Simulation summary

We ran DFT (PBEsol) on NaAlSi2O6 jadeite (compare: mixture) and found that its band gap in PBEsol is 5.36 eV. When NaMg2Pd2Pt (P4/mmm) (compare: mixture) is calculated with DFT (PBEsol), the band gap in PBEsol is 0.00 eV. We ran DFT (PBEsol) on Li4Fe2Zr2O9 (Cmmm) (compare: mixture) and found that its band gap in PBEsol is 0.69 eV. We ran DFT (PBEsol) on NbCoAs (Pnma) (compare: mixture) and found that its band gap in PBEsol is 0.00 eV. We ran DFT (PBEsol) on Mg6PdAl2 (P-62m) (compare: mixture) and found that its band gap in PBEsol is 0.00 eV.